Simulation summary

Formula; Space group; Method; Drude plasma frequency for E ∥ a [eV]; Plasma frequency along the b axis [eV]; c-axis plasma energy ħω_p [eV]; Plasma frequency maximized over polarization directions [eV]
Sb2Te; P-3m1; r²SCAN+rVV10; 8.80; 8.80; 9.41; 9.41